Within r²SCAN, orthorhombic CrRh₂ (Cmcm) is found to have a volume of the conventional unit cell of 162.1 Å³, a number of formula units Z of 4 and a volume per atom of 13.51 Å³. monoclinic Ge₂SnSSe₂ (C2) was studied in r²SCAN, where its volume of the conventional unit cell (Z = 2) equals 291.3 Å³. MnTa4Se8 (P63/mmc) was studied in r²SCAN, where its volume of the conventional unit cell equals 553.0 Å³, its number of formula units Z equals 2 and its volume per atom equals 21.27 Å³. MnRuBr5 (Cm) was studied in r²SCAN, where its volume of the conventional unit cell equals 400.7 Å³, its number of formula units Z equals 2 and its volume per atom equals 28.62 Å³. tetragonal BaMgAg (P4/nmm) was studied in optB86b-vdW, where its volume of the conventional unit cell (6 atoms) equals 183.5 Å³. Within r²SCAN, orthorhombic Ag₂AuIn (Imm2) is found to have a volume of the conventional unit cell (16 atoms) of 294.2 Å³ and a volume per atom of 18.39 Å³. monoclinic PbCdTe₂ (Cm) was studied in rev-vdW-DF2, where its volume of the conventional unit cell equals 257.4 Å³ and its number of formula units Z equals 2. Within PBE, CsTe2O6 (Fd-3m) is found to have a volume of the conventional unit cell (72 atoms) of 1183 Å³ and a volume per atom of 16.43 Å³. Within PBEsol, monoclinic Sr₃Au₄Cu₂ (C2/m) is found to have a volume of the conventional unit cell (Z = 2) of 424.1 Å³. tetragonal BaRuCoAs₂ (I-4m2) was studied in r²SCAN, where its volume of the conventional unit cell equals 205.1 Å³, its number of atoms in the cell equals 10 and its volume per atom equals 20.51 Å³. orthorhombic TiRhAl₄ (Cmmm) was studied in r2SCAN+SOC, where its volume of the conventional unit cell equals 220.1 Å³, its number of atoms in the cell equals 12 and its volume per atom equals 18.35 Å³. tetragonal CeAu₄Zn₂ (I4/mmm) was studied in r²SCAN, where its volume of the conventional unit cell equals 262.5 Å³ and its number of atoms in the cell equals 14. Within r²SCAN, AgIn2AsS2 (I-4m2) is found to have a volume of the conventional unit cell (Z = 2) of 310.7 Å³. tetragonal Ta₅Si₃ was studied in r2SCAN+rVV10, where its volume of the conventional unit cell (Z = 4) equals 502.1 Å³ and its volume per atom equals 15.69 Å³. Within HSE06, rhombohedral LaCuGa₂ (R-3m) is found to have a volume of the conventional unit cell (hexagonal axes, 12 atoms) of 253.9 Å³. tetragonal Y₂RuRh (P4/mmm) was studied in r²SCAN, where its volume of the conventional unit cell (Z = 1) equals 78.76 Å³. α-FeSi₂ was studied in SCAN, where its volume of the conventional unit cell (Z = 1) equals 36.27 Å³. monoclinic RbNaCdO₂ (C2/m) was studied in r2SCAN+D3(BJ), where its volume of the conventional unit cell equals 361.2 Å³ and its number of atoms in the cell equals 20. CaAg2GeO4 (I-42m) was studied in PBEsol, where its volume of the conventional unit cell (16 atoms) equals 240.5 Å³ and its volume per atom equals 15.03 Å³. Within LDA, hexagonal CsBeP (P-6m2) is found to have a volume of the conventional unit cell of 67.73 Å³ and a number of formula units Z of 1. cubic MgPb₂TeO₆ (Fm-3m) was studied in SevenNet-l3i5 (machine-learned potential), where its volume of the conventional unit cell equals 526.5 Å³ and its number of formula units Z equals 4. tetragonal MgCdSn₂P₄ (I-4) was studied in HSE06+D3, where its volume of the conventional unit cell equals 387.2 Å³, its number of formula units Z equals 2 and its volume per atom equals 24.20 Å³. Within r²SCAN, orthorhombic MgRe₂N₄ (Pnnm) is found to have a volume of the conventional unit cell (14 atoms) of 149.7 Å³ and a volume per atom of 10.69 Å³. Within rev-vdW-DF2, monoclinic RuS₄ (C2/c) is found to have a volume of the conventional unit cell of 429.1 Å³ and a number of atoms in the cell of 20. tetragonal Al₂AsSb (P-4m2) was studied in PET-OMat-S (machine-learned potential), where its volume of the conventional unit cell equals 107.1 Å³, its number of formula units Z equals 1 and its volume per atom equals 26.76 Å³. Within r2SCAN+U+rVV10, albertiniite (FeSO₃·3H₂O) is found to have a volume of the conventional unit cell (56 atoms) of 501.2 Å³. Within SevenNet-l3i5 (machine-learned potential), tetragonal Ba₂SnPbO₆ (P4/mmm) is found to have a volume of the conventional unit cell (10 atoms) of 156.4 Å³. Within r2SCAN+rVV10, monoclinic CuIn₃₁Sn₁₆Se₁₆ (P2) is found to have a volume of the conventional unit cell of 2051 Å³, a number of formula units Z of 1 and a volume per atom of 32.04 Å³. tetragonal NdTc₂Si₂ (I4/mmm) was studied in r²SCAN, where its volume of the conventional unit cell (Z = 2) equals 178.1 Å³. Within r²SCAN, hexagonal CsLuAu₂Sb₂ (P6₃/mmc) is found to have a volume of the conventional unit cell (Z = 2) of 360.5 Å³. orthorhombic CaYIr₂Rh₂ (Imm2) was studied in LDA, where its volume of the conventional unit cell equals 203.2 Å³ and its number of atoms in the cell equals 12. cubic ordered AlAs₀.₇₅P₀.₂₅ (P-43m) was studied in PBEsol+D3(BJ), where its volume of the conventional unit cell equals 173.6 Å³ and its number of atoms in the cell equals 8.